{"formula": "Li2AgSbS4", "sg": "I-42m", "xc": "optB88-vdW", "volume of the unit cell (16 atoms) [Å³]": 360.6}